At the HSE06 + spin-orbit coupling level, electrons in Ti2NiRuSb2 (I-42d) shows a S (600 K, doping 1e+18 cm⁻³) of -620 μV K⁻¹, a S (600 K, doping 1e+19 cm⁻³) of -434 μV K⁻¹, a S (600 K, doping 1e+20 cm⁻³) of -243 μV K⁻¹ and a S (600 K, doping 1e+21 cm⁻³) of -89 μV K⁻¹.
At the HSE06 level, CaFe$_{2}$O$_{10}$P$_{2}$ (Fddd) shows a calculated band gap in one spin channel of 3.15 eV.